Calculations on monoclinic NaSbS₂ (C2/c) with HSE06+SOC yield an intrinsic conductivity per unit relaxation time (σ/τ) along the best-conducting principal axis at T = 900 K of 0.00094 ×10¹⁸ per Ω m s, a σ2/τ (undoped, 900 K) of 0.00077 ×10¹⁸ per Ω m s and a lowest principal conductivity over scattering time at 900 K without doping of 0.00017 ×10¹⁸ per Ω m s. Calculations on Al₂SiO (I4̄2d) with HSE06+SOC yield an undoped conductivity σ along lattice vector a divided by scattering time τ at 300 K of 11 ×10¹⁸ per Ω m s, an undoped conductivity σ along lattice vector a divided by scattering time τ at 600 K of 14 ×10¹⁸ per Ω m s, an undoped conductivity σ along lattice vector a divided by scattering time τ at 900 K of 19 ×10¹⁸ per Ω m s, a ratio of c-axis electrical conductivity to relaxation time at 300 K without doping of 7.9 ×10¹⁸ per Ω m s, a ratio of c-axis electrical conductivity to relaxation time at 600 K without doping of 11 ×10¹⁸ per Ω m s and a ratio of c-axis electrical conductivity to relaxation time at 900 K without doping of 14 ×10¹⁸ per Ω m s. With r2SCAN+SOC, we obtain for CsGeTaS₅ (P1̄) (remark: The undoped crystal's own electrons and holes change the coefficient by 10 μV/K or more up to 10¹⁸ per cm³ at 900 K, and the second set's often at heavier doping and lower temperature too. Those values hang on the gap, and on giving electrons and holes the same relaxation time. r2SCAN usually makes a gap too narrow. HSE06 gives these bands a gap of 1.70 eV) a σ/τ at zero doping and T = 600 K of 0.00010 ×10¹⁸ per Ω m s and a σ/τ at zero doping and T = 900 K of 0.0090 ×10¹⁸ per Ω m s. With HSE06+SOC, we obtain for costibite CoSbS (Pmn2₁) an undoped conductivity σ along lattice vector a divided by scattering time τ at 300 K of 3.1e-05 ×10¹⁸ per Ω m s, an undoped conductivity σ along lattice vector a divided by scattering time τ at 600 K of 0.030 ×10¹⁸ per Ω m s, an undoped conductivity σ along lattice vector a divided by scattering time τ at 900 K of 0.42 ×10¹⁸ per Ω m s, a σb/τ (undoped, 300 K) of 1.8e-05 ×10¹⁸ per Ω m s, a σb/τ (undoped, 600 K) of 0.016 ×10¹⁸ per Ω m s and a σb/τ (undoped, 900 K) of 0.20 ×10¹⁸ per Ω m s. With HSE06+SOC, we obtain for CrBa₃N₃ (P6₃/m) a σ/τ at zero doping and T = 300 K of 34 ×10¹⁸ per Ω m s, a σ/τ at zero doping and T = 600 K of 35 ×10¹⁸ per Ω m s and a σ/τ at zero doping and T = 900 K of 36 ×10¹⁸ per Ω m s. Calculations on ZnBa₃ON₂ (P4/mmm) with r2SCAN+SOC (remark: The undoped crystal's own electrons and holes change the coefficient by 10 μV/K or more up to 10¹⁸ per cm³ at 600 K and up to 10¹⁹ at 900 K, and the second set's often at heavier doping and lower temperature too. Those values, of which some even have their sign reversed, hang on the gap, and on giving electrons and holes the same relaxation time. r2SCAN usually makes a gap too narrow. HSE06 gives these bands a gap of 1.21 eV) yield an undoped conductivity σ along lattice vector a divided by scattering time τ at 300 K of 1.4e-05 ×10¹⁸ per Ω m s, an undoped conductivity σ along lattice vector a divided by scattering time τ at 600 K of 0.018 ×10¹⁸ per Ω m s, an undoped conductivity σ along lattice vector a divided by scattering time τ at 900 K of 0.28 ×10¹⁸ per Ω m s, a ratio of c-axis electrical conductivity to relaxation time at 300 K without doping of 2.7e-05 ×10¹⁸ per Ω m s, a ratio of c-axis electrical conductivity to relaxation time at 600 K without doping of 0.031 ×10¹⁸ per Ω m s and a ratio of c-axis electrical conductivity to relaxation time at 900 K without doping of 0.43 ×10¹⁸ per Ω m s. With r2SCAN+SOC, we obtain for Nb₁₃CuO₃₃ (C2/m) (remark: The undoped crystal's own electrons and holes change the coefficient by 10 μV/K or more up to 10¹⁹ per cm³ at 900 K, and the second set's often at heavier doping and lower temperature too. Those values, of which some even have their sign reversed, hang on the gap, and on giving electrons and holes the same relaxation time. r2SCAN usually makes a gap too narrow. HSE06 gives these bands a gap of 1.95 eV; The holes are so heavy that they may hop rather than move in bands, which the calculation assumes) an intrinsic conductivity per unit relaxation time (σ/τ) along the best-conducting principal axis at T = 600 K of 0.0011 ×10¹⁸ per Ω m s, an intrinsic conductivity per unit relaxation time (σ/τ) along the best-conducting principal axis at T = 900 K of 0.037 ×10¹⁸ per Ω m s, a σ2/τ (undoped, 600 K) of 0.00031 ×10¹⁸ per Ω m s, a σ2/τ (undoped, 900 K) of 0.0077 ×10¹⁸ per Ω m s, a lowest principal conductivity over scattering time at 600 K without doping of 3.5e-06 ×10¹⁸ per Ω m s and a lowest principal conductivity over scattering time at 900 K without doping of 0.00040 ×10¹⁸ per Ω m s. With HSE06+SOC, we obtain for PbTe₂ (Pa3̄) a σ/τ at zero doping and T = 300 K of 0.27 ×10¹⁸ per Ω m s, a σ/τ at zero doping and T = 600 K of 0.95 ×10¹⁸ per Ω m s and a σ/τ at zero doping and T = 900 K of 2.7 ×10¹⁸ per Ω m s. Calculations on In₂Te₂Se (Cc) with r2SCAN+SOC yield a σ/τ at zero doping and T = 600 K of 3.5e-05 ×10¹⁸ per Ω m s and a σ/τ at zero doping and T = 900 K of 0.0032 ×10¹⁸ per Ω m s. Calculations on LaSc3S6 (P21/m) with r2SCAN+SOC (remark: The undoped crystal's own electrons and holes change the coefficient by 10 μV/K or more up to 10¹⁸ per cm³ at 900 K, and the second set's often at heavier doping and lower temperature too. Those values hang on the gap, and on giving electrons and holes the same relaxation time. r2SCAN usually makes a gap too narrow. HSE06 gives these bands a gap of 1.45 eV) yield a σ/τ at zero doping and T = 600 K of 0.00036 ×10¹⁸ per Ω m s and a σ/τ at zero doping and T = 900 K of 0.013 ×10¹⁸ per Ω m s. With HSE06+SOC, we obtain for Rb2TeSe2 (Cmc21) a σ/τ at zero doping and T = 900 K of 0.0020 ×10¹⁸ per Ω m s. With r2SCAN+SOC, we obtain for Ag₄SiO₄ (P4₂/n) (remark: The undoped crystal's own electrons and holes change the coefficient by 10 μV/K or more up to 10¹⁸ per cm³ at 900 K, and the second set's often at heavier doping and lower temperature too. Those values hang on the gap, and on giving electrons and holes the same relaxation time. r2SCAN usually makes a gap too narrow. HSE06 gives these bands a gap of 1.84 eV) a σ/τ at zero doping and T = 600 K of 0.00052 ×10¹⁸ per Ω m s and a σ/τ at zero doping and T = 900 K of 0.021 ×10¹⁸ per Ω m s. With HSE06+SOC, we obtain for InHg₂AgTe₄ (I4̄2m) a σ/τ at zero doping and T = 300 K of 0.0084 ×10¹⁸ per Ω m s, a σ/τ at zero doping and T = 600 K of 0.21 ×10¹⁸ per Ω m s and a σ/τ at zero doping and T = 900 K of 0.73 ×10¹⁸ per Ω m s. Calculations on Fe₄TiSi₃ (P4/mmm) with r2SCAN+SOC (remark: The undoped crystal's own electrons and holes change the coefficient by 10 μV/K or more up to 10¹⁹ per cm³ at 300 K, up to 10²⁰ at 600 K and up to 10²⁰ at 900 K, and the second set's often at heavier doping and lower temperature too. Those values hang on the gap, and on giving electrons and holes the same relaxation time. HSE06 gives these bands a gap of 1.10 eV) yield an undoped conductivity σ along lattice vector a divided by scattering time τ at 300 K of 0.46 ×10¹⁸ per Ω m s, an undoped conductivity σ along lattice vector a divided by scattering time τ at 600 K of 5.8 ×10¹⁸ per Ω m s, an undoped conductivity σ along lattice vector a divided by scattering time τ at 900 K of 17 ×10¹⁸ per Ω m s, a ratio of c-axis electrical conductivity to relaxation time at 300 K without doping of 0.15 ×10¹⁸ per Ω m s, a ratio of c-axis electrical conductivity to relaxation time at 600 K without doping of 1.5 ×10¹⁸ per Ω m s and a ratio of c-axis electrical conductivity to relaxation time at 900 K without doping of 3.8 ×10¹⁸ per Ω m s. Calculations on SbSeI (Pnma) with HSE06+SOC yield a σ/τ at zero doping and T = 900 K of 0.00027 ×10¹⁸ per Ω m s. Calculations on InCd₂AgSe₄ (I4̄2m) with HSE06+SOC yield a σ/τ at zero doping and T = 600 K of 5.7e-05 ×10¹⁸ per Ω m s and a σ/τ at zero doping and T = 900 K of 0.0044 ×10¹⁸ per Ω m s. Calculations on coccinite (HgI₂) with HSE06+SOC yield an undoped conductivity σ along lattice vector a divided by scattering time τ at 900 K of 8.7e-05 ×10¹⁸ per Ω m s and a ratio of c-axis electrical conductivity to relaxation time at 900 K without doping of 6.9e-05 ×10¹⁸ per Ω m s. With r2SCAN+SOC, we obtain for AlGaIn₂Te₄ (C2) (remark: The undoped crystal's own electrons and holes change the coefficient by 10 μV/K or more up to 10¹⁹ per cm³ at 600 K and up to 10²⁰ at 900 K, and the second set's often at heavier doping and lower temperature too. Those values, of which some even have their sign reversed, hang on the gap, and on giving electrons and holes the same relaxation time. r2SCAN usually makes a gap too narrow. HSE06 gives these bands a gap of 0.70 eV) a σ/τ at zero doping and T = 300 K of 0.00051 ×10¹⁸ per Ω m s, a σ/τ at zero doping and T = 600 K of 0.16 ×10¹⁸ per Ω m s and a σ/τ at zero doping and T = 900 K of 1.4 ×10¹⁸ per Ω m s. With HSE06+SOC, we obtain for SrWN3 (P1) an intrinsic conductivity per unit relaxation time (σ/τ) along the best-conducting principal axis at T = 900 K of 0.00021 ×10¹⁸ per Ω m s, a σ2/τ (undoped, 900 K) of 7.9e-05 ×10¹⁸ per Ω m s and a lowest principal conductivity over scattering time at 900 K without doping of 6e-06 ×10¹⁸ per Ω m s. With r2SCAN+SOC, we obtain for Ti₂ZrN₄ (Cmcm) (remark: The undoped crystal's own electrons and holes change the coefficient by 10 μV/K or more up to 10²¹ per cm³ at 300 K, up to 10²¹ at 600 K and up to 10²¹ at 900 K, and the second set's often at heavier doping and lower temperature too. Those values hang on the overlap, and on giving electrons and holes the same relaxation time. r2SCAN can close a real gap. HSE06 gives these bands no gap) a σ/τ at zero doping and T = 300 K of 33 ×10¹⁸ per Ω m s, a σ/τ at zero doping and T = 600 K of 34 ×10¹⁸ per Ω m s and a σ/τ at zero doping and T = 900 K of 36 ×10¹⁸ per Ω m s. Calculations on BiSrO₃ (C2/m) with HSE06+SOC yield an intrinsic conductivity per unit relaxation time (σ/τ) along the best-conducting principal axis at T = 600 K of 0.0010 ×10¹⁸ per Ω m s, an intrinsic conductivity per unit relaxation time (σ/τ) along the best-conducting principal axis at T = 900 K of 0.041 ×10¹⁸ per Ω m s, a σ2/τ (undoped, 600 K) of 0.00072 ×10¹⁸ per Ω m s, a σ2/τ (undoped, 900 K) of 0.029 ×10¹⁸ per Ω m s, a lowest principal conductivity over scattering time at 600 K without doping of 0.00043 ×10¹⁸ per Ω m s and a lowest principal conductivity over scattering time at 900 K without doping of 0.019 ×10¹⁸ per Ω m s. With r2SCAN+SOC, we obtain for AuNaSe₂ (P2₁/c) (remark: The undoped crystal's own electrons and holes change the coefficient by 10 μV/K or more up to 10¹⁹ per cm³ at 900 K, and the second set's often at heavier doping and lower temperature too. Those values hang on the gap, and on giving electrons and holes the same relaxation time. r2SCAN usually makes a gap too narrow. HSE06 gives these bands a gap of 1.56 eV) an intrinsic conductivity per unit relaxation time (σ/τ) along the best-conducting principal axis at T = 600 K of 0.00040 ×10¹⁸ per Ω m s, an intrinsic conductivity per unit relaxation time (σ/τ) along the best-conducting principal axis at T = 900 K of 0.023 ×10¹⁸ per Ω m s, a σ2/τ (undoped, 600 K) of 0.00035 ×10¹⁸ per Ω m s, a σ2/τ (undoped, 900 K) of 0.021 ×10¹⁸ per Ω m s, a lowest principal conductivity over scattering time at 600 K without doping of 0.00015 ×10¹⁸ per Ω m s and a lowest principal conductivity over scattering time at 900 K without doping of 0.0086 ×10¹⁸ per Ω m s. Calculations on HgAg₂SiTeS₃ (Cm) with HSE06+SOC yield a σ/τ at zero doping and T = 600 K of 0.00012 ×10¹⁸ per Ω m s and a σ/τ at zero doping and T = 900 K of 0.0077 ×10¹⁸ per Ω m s. With r2SCAN+SOC, we obtain for AlCdAgTe₃ (Cm) (remark: The undoped crystal's own electrons and holes change the coefficient by 10 μV/K or more up to 10¹⁸ per cm³ at 900 K, and the second set's often at heavier doping and lower temperature too. Those values hang on the gap, and on giving electrons and holes the same relaxation time. r2SCAN usually makes a gap too narrow. HSE06 gives these bands a gap of 1.22 eV) an intrinsic conductivity per unit relaxation time (σ/τ) along the best-conducting principal axis at T = 600 K of 0.0012 ×10¹⁸ per Ω m s, an intrinsic conductivity per unit relaxation time (σ/τ) along the best-conducting principal axis at T = 900 K of 0.044 ×10¹⁸ per Ω m s, a σ2/τ (undoped, 600 K) of 0.00057 ×10¹⁸ per Ω m s, a σ2/τ (undoped, 900 K) of 0.016 ×10¹⁸ per Ω m s, a lowest principal conductivity over scattering time at 600 K without doping of 0.00043 ×10¹⁸ per Ω m s and a lowest principal conductivity over scattering time at 900 K without doping of 0.011 ×10¹⁸ per Ω m s.